Calculated properties

crystal  symmetry  method  valence band edge splitting ΔEv between spin channels [eV]  CBM offset between the two spin channels [eV]
AlRuCrTi  F-43m, no. 216  r²SCAN  0.64  0.20